Computed values

Formula, Space group, Functional, Result
barium gold hydride BaAuH3, "R3m, no. 160", r2SCAN+rVV10, "unit cell volume (hexagonal axes, 15 atoms) 238.3 Å³; volume per atom 15.89 Å³"
SrLuZn2Ga2 intermetallic, "P-3m1, no. 164", r²SCAN, unit cell volume 129.8 Å³; number of atoms in the cell 6; volume per atom 21.64 Å³